Formula	Space group	System	Theory	Remark	Specific surface energy [J/m²]
orthorhombic calcium lead sulfide CaPb$_4$S$_5$	Immm, No. 71	(100)-oriented surface, 8.3 Å thin film	WC	doubtful: it includes the strain energy of another functional's geometry	0.5
Ge2N3H	Cmc21	(010) surface	DFT-r2SCAN	-	1.5
cubic magnesium platinum palladium germanide MgPtPdGe	F$\bar{4}$3m, No. 216	(110)-oriented surface, 4.4 Å thin film	DFT-PBEsol	-	0.9
La3Cu4Ge4	Immm	(011) surface	DFT-r2SCAN	-	1.1
Cr3Si-type Nb$_3$Al	-	(310)-oriented surface	DFT-PBEsol	-	2.4
rhombohedral Ni-Pd compound NiPd	R$\bar{3}$m, No. 166	(10$\bar{1}$1)-oriented surface	DFT-r2SCAN	-	1.9
alpha-FeP$_4$	P2$_1$/c, No. 14	(131)-oriented surface, terminated by 7 P, with 5 P beneath	DFT-r2SCAN	-	1.2
monoclinic cesium vanadium chloride CsVCl$_6$	C2/m, No. 12	(010)-oriented surface, 10.3 Å thin film	PET-OMAD-S (machine-learned potential)	-	0.0
orthorhombic TbSeO$_3$Cl	Pnma, No. 62	(010)-oriented surface, 7.0 Å thin film	DFT-PBEsol	-	0.4
rhombohedral ThB$_2$C	R$\bar{3}$m, No. 166	(01$\bar{1}$2)-oriented surface	DFT-r2SCAN	-	1.7
orthorhombic titanium nitride Ti$_2$N	Cmcm, No. 63	(001)-oriented surface	DFT-PBEsol	-	2.1
cubic Sr-Mg-La-In compound SrMgLaIn	F$\bar{4}$3m, No. 216	(110)-oriented surface, 8.4 Å thin film	PET-OMAD-S (machine-learned potential)	-	0.6
orthorhombic zirconium aluminum nitride Zr$_3$AlN	Cmcm, No. 63	(130)-oriented surface	DFT-r2SCAN	-	1.8
orthorhombic zinc molybdenum nitride Zn$_3$MoN$_4$	Pmn2$_1$, No. 31	(010)-oriented surface	DFT-r2SCAN	-	1.0
tetragonal La-Sc-Zn compound LaSc$_5$Zn$_4$	P4/mmm, No. 123	(110)-oriented surface, 9.4 Å thin film	BEEF-vdW	doubtful: it includes the strain energy of another functional's geometry	1.2
rhombohedral cadmium gallium oxide CdGa$_2$O$_4$	R3m, No. 160	(01$\bar{1}$2)-oriented surface	DFT-PBEsol	-	0.7
cubic silver telluride AgTe	Fm$\bar{3}$m, No. 225	(211)-oriented surface	r2SCAN+rVV10	-	0.5
orthorhombic strontium copper fluoride Sr$_2$CuF$_6$	Cmce, No. 64	(110)-oriented surface, terminated by half a layer of F, with Sr beneath	DFT-r2SCAN	-	0.7
CuAl2-type Ta$_2$Ni	-	(100)-oriented surface, spin polarisation off	DFT-r2SCAN	-	3.0
PtTe5	P2/m	(100) surface	r2SCAN+rVV10	-	0.4
Ba(BF4)F	Pmn21	(101) surface	DFT-r2SCAN	-	0.4
monoclinic Ra$_2$P$_2$S$_6$	P2$_1$/c, No. 14	(010)-oriented surface	r2SCAN+rVV10	-	0.4
orthorhombic Sb$_2$TeS$_2$	Pnma, No. 62	(301)-oriented surface	r2SCAN+rVV10	-	0.2
cubic V-Os compound VOs	Pm$\bar{3}$m, No. 221	(111)-oriented surface, terminated by half a layer of Os, with V beneath	DFT-r2SCAN	-	3.2
weberite-type Ag$_2$NiCrF$_7$	Imma, No. 74	(010)-oriented surface	r2SCAN+U	-	0.7
B2 VRu	Pm$\bar{3}$m, No. 221	(110)-oriented surface, 6.3 Å thin film	HSE12s	doubtful: it includes the strain energy of another functional's geometry	2.5
tetragonal Zr-Au-In compound Zr$_2$Au$_2$In	P4/mbm, No. 127	(110)-oriented surface, terminated by half a layer of In, with Zr beneath	DFT-r2SCAN	-	1.6
BaBiO3	Pm-3m	(221) surface	DFT-r2SCAN	perhaps lowered by a distortion	0.6
BaIrGa3	Imma	(010) surface	DFT-r2SCAN	-	0.8
D024 HfPt3	P63/mmc	(20-21) surface	DFT-r2SCAN	-	2.3
orthorhombic barium aluminum silicide BaAl$_2$Si$_2$	Cmcm, No. 63	(010)-oriented surface, Ba-terminated, with 2 Al beneath	DFT-r2SCAN	-	0.8
monoclinic sodium magnesium manganese fluoride Na$_2$MgMnF$_6$	P2$_1$/c, No. 14	(001)-oriented surface	r2SCAN+U	-	0.6